DFT results

formula, space group, functional, result
monoclinic AsCdSbSn, Cc, "r2SCAN+rVV10, harmonic", "upper limit of the r2SCAN phonon spectrum 223 1/cm; vibrational contribution to the entropy at 298 K using the r²SCAN functional 168.8 J/(mol K); wavenumber of the largest imaginary mode at the r²SCAN level (written as negative, 0 if absent) 0 1/cm; r2SCAN Sb-projected mean phonon frequency ⟨ω⟩ 120 1/cm; antimony mean force constant ⟨F⟩ calculated with r2SCAN 127 N/m"
CdZnS2, Pmn21, "r2SCAN+rVV10, harmonic", "upper limit of the r2SCAN phonon spectrum 334 1/cm; vibrational contribution to the entropy at 298 K using the r²SCAN functional 131.2 J/(mol K); wavenumber of the largest imaginary mode at the r²SCAN level (written as negative, 0 if absent) 0 1/cm; r2SCAN Zn-projected mean phonon frequency ⟨ω⟩ 147 1/cm; zinc mean force constant ⟨F⟩ calculated with r2SCAN 106 N/m"